DFT results

formula	space group	method	magnetic moment per formula unit [μB]
hexagonal Ba$_{2}$Au$_{7}$In$_{12}$	No. 174	r2SCAN meta-GGA	0.00